Simulation summary

With DFT (PBEsol), we obtain for CaC2 in P-1 (started as P-1 (form 1)) a ΔE relative to I4/mmm of -0.63 meV per atom.